formula & space group & functional & exfoliation energy [meV/Å²] \\
\hline
BiSiTe$_3$ & R$\bar{3}$ & r²SCAN+rVV10 & 16.2 \\
Nb3Mo18Tc4S47 & P3 & r²SCAN+rVV10 & 24.9 \\